Computed values

crystal; symmetry; system; theory; remark; result; expt.
Ga₄Ir₃RuCa₂; No. 115; Ru-99 Moessbauer spectrometry; r²SCAN; -; "isomer shift against Ru metal (Ru) -0.44 mm/s; quadrupole coupling (Ru) 0.51 mm/s; field gradient Vzz (Ru) 6.52 ×10²¹ V/m²; field gradient's asymmetry (Ru) 0.00"; -
CuPd₂Sb; No. 225; -; r²SCAN; -; "plasma frequency 6.73 eV; rms Fermi velocity 7.01 ×10⁵ m/s; resistivity times mean free path 8.70 ×10⁻¹⁶ Ω m²"; -
TiMo4AlC2; P-6m2; -; optB86b-vdW; doubtful: it includes the strain energy of another functional's geometry; energy of formation -0.16 eV/atom; -
indium(III) phosphide (InP); -; +1.6% [110] uniaxial strain; r²SCAN; -; "lowest optical phonon at the zone centre (negative if imaginary) 291.6 cm⁻¹; mean lattice thermal conductivity at 300 K 71.31 W/(m K); mean lattice thermal conductivity at 300 K with a single isotope of each element 72.00 W/(m K)"; InP (zincblende, F-43m): thermal conductivity 0.67 W/(cm K) (300 K, n-type, 7e15 to 2e17 cm-3, macrocrystalline)
Np₃LaRb₄Se₈; No. 166; -; r2SCAN+rVV10; -; net moment 0.75 μB/atom; -
SnPdV₆; No. 200; -; r²SCAN; -; states at Fermi level with spin-orbit coupling 1.16 per eV per atom; -
CuCd2GaSe4; I-42m; interstitial Br; r2SCAN+rVV10, against HSE06's band edges; -; "defect's donor level, below the conduction-band bottom 0.54 eV; defect's acceptor level, above the valence-band top 1.14 eV; defect's deepest level, from the nearer band edge 0.54 eV"; -
Sr₂MgO₆H₆; No. 14; -; r²SCAN; -; "energy above hull 0.0 meV/atom; cohesive energy 4.37 eV/atom; density 3.50 g/cm³"; -